DFT results

DD-r2SCANH run on Ba₃Tb₂P₄S₁₆ (Pbcn), r2SCAN-optimized structure (remark: 4f levels left out) finished: calculated minimum direct band gap = 4.08 eV
LAK run on Rb₂Ag₂ZrSe₄ (C222), at 2 GPa finished: calculated band gap E_g = 2.3 eV
HSE06 run on Na₂Ti₃Cl₈ (C2/m) finished: calculated minimum direct band gap = 2.81 eV
HSE06 run on ordered BeSn₀.₅Ge₀.₅P₂ (I4̄), (001) in-plane biaxial strain of -1.5% finished: average volume per atom = 18 A^3/atom
r2SCAN+rVV10 run on NbHPo₂ (R3m) finished: energy offset between the first and second valence bands = 1.54 eV
PBEsol run on LaPdPtGe2 (I-4m2), on the lattice of CaPdPtGe2 finished: bulk modulus B = 140 GPa
r²SCAN run on CaLa₄Mg₂ (R3̄m) finished: E_f = 0.0 eV atom⁻¹
HSEsol+SOC run on TaNbPd6 (P-6m2), -1% biaxial strain in the (11-20) plane finished: calculated band gap E_g = 0.0 eV
r²SCAN run on Bi3W2SbO12 (P1) finished: average volume per atom = 14 A^3/atom
r²SCAN run on Zr₂RuPdSb₂ (I4̄2d) finished: shear modulus = 63.7 GPa, E-modulus = 166 GPa, Poisson's ratio = 0.30, ρ = 8.29 g/cc, bulk modulus (K) = 140 GPa, universal anisotropy index (5G_V/G_R + K_V/K_R − 6) = 0.02
r2SCAN+rVV10 run on P4/nmm SrHCl(001) on Cmce LaOS(201) finished: work of separation per unit area = 0.568 J/m2, minimum atom–atom distance between film and substrate = 2.56 Å, potential step due to the interface dipole = 0.277 eV
r2SCAN+U run on Mn-cordierite (Mn₂Al₄Si₅O₁₈) finished: spin polarisation of the current along its most favourable direction = 0.00 %, maximal altermagnetic spin-splitting energy = 0.00 eV, mean altermagnetic spin-splitting energy ⟨ΔE⟩ = 0.000 eV, energy of the lowest non-altermagnetic order relative to the lowest altermagnetic order = -0.1 meV per magnetic atom
r2SCAN+rVV10 run on Cu(001) in contact with B-type pentoxide-type Nb₂O₅(111) (remark: this method failed a lab check: a work of adhesion's change between two substrates) finished: interface separation energy = 1.10 J/m2, work of adhesion (capped at twice the metal surface energy) = 1.10 J/m2, Young's contact angle = 117 deg
r²SCAN run on ordered CuGa₀.₅Al₀.₅TeS (C2) finished: net magnetic moment μ = 0.0 μB per atom
r²SCAN run on Pd₉CuSn₂ (P4/mmm) finished: density of states at the Fermi level with spin-orbit coupling = 0.80 per eV per atom
r²SCAN run on SrRuO4 (I41/a) finished: ΔE_hull = 0.0 meV atom⁻¹, cohesive energy = 5.05 eV atom⁻¹, ρ = 4.80 g/cc
WC run on nickel diantimonide (NiSb₂) (Fm3̄m), lattice fixed to that of PtSb₂ finished: density of electronic states g(E) within roughly 0.2 eV on either side of the Fermi level = 0.433 states/eV per atom, mean carrier speed at the Fermi energy = 5.680 10⁵ m/s, largest single-site spin moment (m_max) = 0.000 μB
r2SCAN shifted to the HSE06 gap + spin-orbit coupling run on NaPaN₂ (R3̄m) finished: real part of the refractive index at 589 nm with the electric field perpendicular to c = 2.65, index of refraction for c-polarized light (589 nm) = 2.20
r2SCAN+rVV10 run on RbBi (P2₁/c) finished: 11 component of the elastic stiffness tensor in Voigt notation = 19.4 GPa, 12 component of the elastic stiffness tensor in Voigt notation = 8.2 GPa, 13 component of the elastic stiffness tensor in Voigt notation = 5.4 GPa, 22 component of the elastic stiffness tensor in Voigt notation = 26.5 GPa, 23 component of the elastic stiffness tensor in Voigt notation = 9.5 GPa, 33 component of the elastic stiffness tensor in Voigt notation = 20.9 GPa
vdW-DF3-opt2 run on MgInAlS4 (Imma) finished: E_f = -1.1 eV atom⁻¹
r2SCAN+rVV10 with HSE06 band edges run on Mo(110) in contact with M′-fergusonite-type YTaO₄(010) finished: electron injection barrier = 0.858 eV
r²SCAN run on olivine Mn₂GeS₄, for T = 600 K finished: lattice thermal conductivity along the a axis within a single 100 nm grain = 0.82 W/(m K), intragranular κ_lat along the b axis (grain size 100 nm) = 1.1 W/(m K), single-grain lattice thermal conductivity κ_l (c axis, 100 nm grain) = 1.3 W/(m K)
PBEsol run on Cr₂FeRhN (P4/mmm), Vac_Cr× center, relative to the pure elements, supercell of 30 atoms (remark: doubtful) finished: defect formation energy = 1.6 eV
r²SCAN run on NZP-type calcium titanium phosphate finished: electric field gradient (EFG) V_zz at calcium nuclei = -5.27 ×10²¹ V/m², η_Q(Ca) = 0.00, Ca NQCC (absolute value) = 5.20 MHz, highest ν_NQR(Ca) = 1.11 MHz, electric field gradient (EFG) V_zz at phosphorus nuclei = 0.99 ×10²¹ V/m², η_Q(P) = 0.80